* rhombohedral Gd4CO4 (space group R-3m, rhombohedral): PBE E_f -2.60 eV/atom
* cubic Ac3InN (space group Pm-3m, cubic): r²SCAN E_f -0.85 eV/atom
* cubic PbIn2O4 (space group Fd-3m, cubic): r²SCAN E_f -1.62 eV/atom
* orthorhombic CaBr2 (space group Pmmn, orthorhombic), spin polarization neglected: r2SCAN+rVV10 E_f -2.24 eV/atom; vs lab value: CaBr2 (Pnnm): formation enthalpy = -682.8 kJ/mol, or -2.359 eV/atom
* HfFe5 (space group P6/mmm): r²SCAN E_f -0.02 eV/atom
* monoclinic Si12O23 (space group C2, monoclinic): r²SCAN E_f -2.95 eV/atom
* MgNi2Sb (space group Fm-3m): PBE E_f -0.23 eV/atom
* trigonal BiSb2Te (space group P-3m1, trigonal): r²SCAN E_f -0.01 eV/atom
* orthorhombic RbTlF2 (space group Pmmn, orthorhombic): r²SCAN E_f -2.34 eV/atom
* MnPtF8 (space group Imm2): PBE E_f -1.75 eV/atom
* rhombohedral BaFe(CO3)2 (space group R-3, rhombohedral): r²SCAN E_f -1.93 eV/atom
* YHO (space group P42/mmc): r²SCAN E_f -2.48 eV/atom